Simulation summary

ordered Sn0.5Si0.5O2 (I-4)
functional: mBJ
remark: doubtful
hole effective mass (harmonic mean over directions): 7.001 m_0